HSE06 gives the (100) surface plane of perovskite SrTaO2N [I4/mcm] (top layer O, then SrTaN, from the bulk band edges) a surface electron affinity (EA) of 3.3 eV.

HSE06 predicts that the (110) surface plane of chalcopyrite MgSnP2 (top layer MgSnP2, then MgSnP2, from the bulk band edges) has a surface electron affinity (EA) of 3.8 eV.

r²SCAN gives the (110) surface plane of MgAlON [Pca21] (top layer MgO, then AlN, from the bulk band edges) a surface electron affinity (EA) of 1.5 eV.

HSE06 gives the (31-2) surface of Ag2PbO2 [C2/c] (ending in half a plane of Ag over O, from the bulk band edges) a surface electron affinity (EA) of 3.4 eV.

HSE06 gives the (120) surface plane of YBO2Te [Cmc21] (top layer Te (out of YTe), then O, B, Y (out of YTe) and O, from the bulk band edges) a surface electron affinity (EA) of 3.5 eV.

HSE06 predicts that the (101) surface plane of orthorhombic PbBr2 (top layer Br, then Pb, from the bulk band edges) has a surface electron affinity (EA) of 3.4 eV.

r²SCAN predicts that the (101) surface plane of SrMgSbF [P4/nmm] (top layer Sb, then MgF, from the bulk band edges) has a surface electron affinity (EA) of 3.5 eV.

r2SCAN+U gives the (110) surface plane of double perovskite Ba2CoMoO6 (top layer 2 O, then Ba2CoMoO2, from the bulk band edges) a surface electron affinity (EA) of 3.6 eV.

r²SCAN gives the (001) surface plane of MgAl4O7 [C2/c] (top layer O, then 2 O, from the bulk band edges) a surface electron affinity (EA) of 3.3 eV.

HSE06 predicts that the (110) surface plane of FeGeO3 clinopyroxene [C2/c] (13.0 Å film) (remark: doubtful) has a surface electron affinity (EA) of 4.0 eV.

r2SCAN+D4 gives the (110) surface plane of Sr2AgBi [Fm-3m] (11.2 Å film) a surface electron affinity (EA) of 2.8 eV.

r2SCAN+rVV10 predicts that the (111) surface of Na2SO4·8H2O [P-1] (ending in half a plane of O2H2 over NaH2, from the bulk band edges) has a surface electron affinity (EA) of 1.5 eV.

HSE06 predicts that the (11-20) surface plane of BeCdZnTe3 [P3m1] (6.4 Å film) has a surface electron affinity (EA) of 3.5 eV.

HSE06 predicts that a nanosheet of WMo2S6 (+4.5% biaxial strain in its plane) has an electron affinity (EA) of 5.0 eV.

r2SCAN+rVV10 gives the (101) surface plane of ordered Mg0.5Zn0.5SnAs2 [I-4] (top layer half a plane of As, then Mg, from the bulk band edges) a surface electron affinity (EA) of 3.9 eV.

MVS predicts that the (11-20) surface plane of Sr2NH [R-3m] (13.2 Å film) has a surface electron affinity (EA) of 0.9 eV.